DFT results

SrSbTeO6 (space group P-31c)
functional: r2SCAN
unit-cell volume: 271.3 Å³
number of formula units Z: 2

ordered KZn0.5Cd0.5As (space group P-4m2)
functional: PBEsol
cell volume V: 152.2 Å³
number of atoms in the cell: 6

HfNCl (space group R-3m)
functional: r²SCAN+rVV10
unit cell volume (hexagonal axes, 18 atoms): 304.0 Å³

AlTaO4 (space group Cmc21)
functional: SevenNet-l3i5 (machine-learned potential)
unit cell volume (24 atoms): 293.5 Å³

Au2Na (space group Fd-3m)
functional: PET-MAD-S 1.6 (machine-learned potential)
cell volume V: 487.0 Å³
number of atoms in the cell: 24

ordered Al0.5In0.5 (space group P4/mmm)
functional: LDA
cell volume V: 40.80 Å³
number of atoms in the cell: 2
volume per atom: 20.40 Å³

K2AsH (space group Cmcm)
functional: r2SCAN
conventional cell volume: 503.0 Å³
number of formula units Z: 4

W3Fe (space group R-3m)
functional: LDA
unit-cell volume (hexagonal axes, Z = 3): 171.5 Å³

Ru2GeZn (space group P4/mmm)
functional: PBEsol
unit cell volume: 53.25 Å³
number of atoms in the cell: 4

Ce2PdGa7 (space group P4mm)
functional: r2SCAN
unit-cell volume (10 atoms): 197.6 Å³
volume per atom: 19.76 Å³

Ho4Si3B8 (space group P4/mbm)
functional: r2SCAN
unit cell volume (Z = 2): 389.7 Å³

Sr3Ni2O5F2 (space group I4/mmm)
functional: r2SCAN
unit cell volume (24 atoms): 313.4 Å³
volume per atom: 13.06 Å³

cesium germanium chloride (space group R3m)
functional: r²SCAN+rVV10
unit cell volume (hexagonal axes): 607.4 Å³
number of formula units Z: 3

calcium pyrotantalate (space group Fd-3m)
functional: PBEsol
unit-cell volume (Z = 8): 1133 Å³
volume per atom: 12.87 Å³

cubic perovskite potassium nickel trifluoride
functional: PBEsol
remark: not the ground state
unit cell volume: 64.01 Å³
number of atoms in the cell: 5

PdTeSe (space group P3m1)
functional: r2SCAN
unit-cell volume (3 atoms): 67.51 Å³